Crystal, Functional, W_sep [J/m^2], Shortest distance across the interface [angstrom], Interfacial dipole [eV]
Ag2SO4(001)/WSe2(0001), r2SCAN+rVV10, 0.445, 3.03, 0.795
4H SiC(10-10)/CaSO4(001), r2SCAN+rVV10, 0.90, 1.83, 1.26